{"formula": "LaRhO3", "sg": "Pnma", "case": "interstitial H", "xc": "DD-RSH-CAM", "transition level above valence band (+1/0) [eV]": 1.96, "transition level below conduction band (+1/0) [eV]": 0.64}
{"formula": "Ca₃As₂P", "sg": "P-62m, No. 189", "case": "-0.75% uniaxial strain along [0001]", "xc": "r2SCAN meta-GGA", "remark": "without LO-TO splitting", "highest zone-center phonon [cm⁻¹]": 411}
{"formula": "SrZn(SO₄)₂", "sg": "R-3, No. 148", "xc": "r2SCAN meta-GGA", "bulk over shear modulus": 1.77, "longitudinal sound speed [km/s]": 5.40, "transverse sound speed [km/s]": 3.07, "mean sound speed [km/s]": 3.41, "Debye temperature [K]": 447, "minimum lattice thermal conductivity [W/(m K)]": 1.2}
{"formula": "MnNiIr2", "sg": "P4/mmm", "xc": "r2SCAN meta-GGA", "field gradient's asymmetry (Mn)": 0.00, "field gradient Vzz (Ni) [×10²¹ V/m²]": 1.36, "field gradient's asymmetry (Ni)": 0.00}
{"formula": "TiAuAl", "sg": "P-6m2", "xc": "HSE06 hybrid DFT", "volume [Å³ per atom]": 16.4}
{"formula": "AgCdInS3", "sg": "Cm", "xc": "r2SCAN+rVV10", "quadrupole coupling size (In) [MHz]": 126, "highest NQR line (In) [MHz]": 20.9}
{"formula": "MgAl4O7", "sg": "C2/c", "case": "electrons", "xc": "r2SCAN+SOC", "Seebeck coefficient at 300 K (doping 1e+18 per cm³) [μV/K]": -379, "Seebeck coefficient at 300 K (doping 1e+19 per cm³) [μV/K]": -191, "Seebeck coefficient at 300 K (doping 1e+20 per cm³) [μV/K]": -57}
{"formula": "B2 calcium oxide", "case": "holes", "xc": "r2SCAN+SOC", "highest power factor over relaxation time (300 K) [×10¹⁰ W/(m K² s)]": 19, "highest power factor over relaxation time (600 K) [×10¹⁰ W/(m K² s)]": 57, "highest power factor over relaxation time (900 K) [×10¹⁰ W/(m K² s)]": 110}
{"formula": "sodium barium zinc antimonide (NaBaZnSb)", "sg": "F-43m, No. 216", "xc": "DFT (PBEsol)", "remark": "doubtful", "static dielectric constant": 39.9}
{"formula": "Nb2GaAl", "sg": "P21/m", "xc": "r2SCAN meta-GGA", "reflectance (450 nm) [%]": 46, "reflectance (550 nm) [%]": 49, "reflectance (633 nm) [%]": 52, "reflectance (650 nm) [%]": 52}
{"formula": "Fr₂MgSeS", "sg": "Ima2, No. 46", "xc": "MS-PBEl", "volume [Å³ per atom]": 38.9}
{"formula": "Ca6TiO8", "sg": "Fm-3m", "case": "(100) surface", "xc": "r2SCAN meta-GGA", "surface energy [J/m²]": 0.74}
{"formula": "copper hafnium fluoride (Cu₂HfF₈)", "sg": "I422, No. 97", "case": "double counting: following, bands: r2scan, kelvin: 600", "xc": "r2SCAN+DMFT at 600 K", "magnetic ions' share of the states at the poorer edge of the gap by DMFT, taken as 0 if there is no gap or a wide band sets it [%]": 80}
{"formula": "mercury gallium bromide (HgGaBr₄)", "sg": "P-1, No. 2", "xc": "optB88-vdW", "lowest optical phonon at the zone centre (negative if imaginary) [cm⁻¹]": 16.36}
{"formula": "LaMg₅Ga₃ intermetallic", "sg": "Cmcm, No. 63", "xc": "r2SCAN meta-GGA", "width of hyperbolic range [eV]": 0.00, "mean interband ε2 from 800 to 2500 nm": 49}
{"formula": "actinium bismuth sulfide (AcBi₃S₆)", "sg": "P2₁/m, No. 11", "case": "Hᵢ defect", "xc": "HSE06 hybrid DFT", "transition level above valence band (+1/-1) [eV]": 1.64, "transition level below conduction band (+1/-1) [eV]": 0.40}
{"formula": "SrRhPd₂Ga₄ intermetallic", "sg": "R-3m, No. 166", "xc": "r2SCAN meta-GGA", "volume [Å³ per atom]": 18.4}
{"formula": "monoclinic HfSe₃ (101)/CdSb-type ZnAs (010) junction", "xc": "r2SCAN+rVV10", "work of separation [J/m²]": 0.61, "shortest distance across [Å]": 2.43, "interface dipole [eV]": 0.77}
{"formula": "hcp scandium", "xc": "r2SCAN meta-GGA", "magnetisation [T]": 0.32, "spin polarisation at Fermi level [%]": -16}
{"formula": "calcium vanadium oxide (Ca₁₀V₆O₂₅)", "sg": "P-6, No. 174", "xc": "r2SCAN meta-GGA", "remark": "has imaginary modes", "static dielectric constant": 10.3}
{"formula": "LuRhPo", "sg": "F-43m, No. 216", "xc": "r2SCAN meta-GGA", "colour CIELAB (L*)": 69, "colour CIELAB (a*)": 1, "colour CIELAB (b*)": -1, "colour CIELAB (C*)": 1}
{"formula": "ThNI", "sg": "P4/nmm", "case": "I on N's site, in the growth that favours it most", "xc": "r2SCAN+rVV10 with HSE06 band edges", "formation energy with Fermi level in mid gap [eV]": 4.37}
{"formula": "Pb3Si11", "sg": "I-4m2", "xc": "HSE06 hybrid DFT", "remark": "doubtful: it includes the strain energy of another functional's geometry", "formation energy [eV per atom]": 0.27}
{"formula": "plutonium nickel germanide (PuNi₂Ge₂)", "sg": "P4/nmm, No. 129", "xc": "r2SCAN meta-GGA", "magnetic moment [μB per atom]": 0.00}